{"compound": "MgSiO3", "space_group": "Pbcn", "method": "r2SCAN meta-GGA", "energy above hull [meV/atom]": 6, "cohesive energy [eV/atom]": 6.04, "density [g/cm³]": 3.10, "experiment": "density = 3.1 g/cm³ (protoenstatite, theoretical (X-ray) density)"}
{"compound": "C₉H₈BrIOSe", "space_group": "P2₁", "method": "r2SCAN+rVV10", "energy above hull [meV/atom]": 262, "cohesive energy [eV/atom]": 4.61, "density [g/cm³]": 2.54, "formation energy with spin-orbit coupling [eV/atom]": -0.011}
{"compound": "Rb₃YCl₆", "space_group": "C2/c", "method": "r2SCAN+rVV10", "energy above hull [meV/atom]": 0.0, "cohesive energy [eV/atom]": 4.00, "density [g/cm³]": 2.99}
{"compound": "C₈H₁₆N₂S₄", "space_group": "P2₁/c", "method": "r2SCAN+rVV10", "energy above hull [meV/atom]": 140, "cohesive energy [eV/atom]": 4.12, "density [g/cm³]": 1.50}
{"compound": "Mg₂ScSbO₆", "space_group": "R3", "method": "r2SCAN meta-GGA", "energy above hull [meV/atom]": 0.0, "cohesive energy [eV/atom]": 5.45, "density [g/cm³]": 4.71, "formation energy with spin-orbit coupling [eV/atom]": -2.745}
{"compound": "indium sesquioxide", "space_group": "R-3", "method": "r2SCAN meta-GGA", "energy above hull [meV/atom]": 93, "cohesive energy [eV/atom]": 4.42, "density [g/cm³]": 6.85, "experiment": "In2O3 (Ia-3): cohesive energy = 4.46 eV per atom (heats of formation); In2O3 (cubic, Ia-3): density = 7.18 g/cm³ (298 K)"}
{"compound": "NaLiB₂N₂H₁₀", "space_group": "P-1", "method": "r2SCAN meta-GGA", "energy above hull [meV/atom]": 34, "cohesive energy [eV/atom]": 3.43, "density [g/cm³]": 1.07}
{"compound": "KLiTcBr₆", "space_group": "P-31c", "method": "r2SCAN+rVV10", "energy above hull [meV/atom]": 52, "cohesive energy [eV/atom]": 3.15, "density [g/cm³]": 3.75}
{"compound": "Na₂SiS₃", "space_group": "P2₁/c", "method": "r2SCAN meta-GGA", "energy above hull [meV/atom]": 0.0, "cohesive energy [eV/atom]": 3.81, "density [g/cm³]": 2.08}
{"compound": "Fr₂Se₂O₅", "space_group": "Cm", "method": "r2SCAN+rVV10", "energy above hull [meV/atom]": 0.0, "density [g/cm³]": 5.73, "formation energy with spin-orbit coupling [eV/atom]": -1.351}
{"compound": "Cs₂U₂PuTe₆", "space_group": "C2/m", "method": "r2SCAN+rVV10", "energy above hull [meV/atom]": 8, "cohesive energy [eV/atom]": 4.20, "density [g/cm³]": 6.09, "formation energy with spin-orbit coupling [eV/atom]": -1.246}
{"compound": "In₂SiS₃", "space_group": "P-1", "method": "r2SCAN+rVV10", "energy above hull [meV/atom]": 83, "cohesive energy [eV/atom]": 3.80, "density [g/cm³]": 3.91}
{"compound": "K3Ge(OH)S3·H2O", "space_group": "P-1", "method": "r2SCAN meta-GGA", "energy above hull [meV/atom]": 0.0, "cohesive energy [eV/atom]": 3.57, "density [g/cm³]": 2.30, "experiment": "K3GeS3(OH)(H2O) (triclinic): density = 2.306 g/cm³ (203 K, calculated from X-ray cell)"}
{"compound": "Cs₂RbAu₃Bi₂", "space_group": "R-3m", "method": "r2SCAN+rVV10", "energy above hull [meV/atom]": 31, "cohesive energy [eV/atom]": 2.78, "density [g/cm³]": 7.82, "formation energy with spin-orbit coupling [eV/atom]": -0.376}
{"compound": "KCoRuCl₆", "space_group": "C2", "method": "r2SCAN+U+rVV10", "energy above hull [meV/atom]": 34, "density [g/cm³]": 2.98}
{"compound": "K₂NaFeCl₆", "space_group": "Fm-3m", "method": "r2SCAN+U+rVV10", "energy above hull [meV/atom]": 7, "density [g/cm³]": 2.43}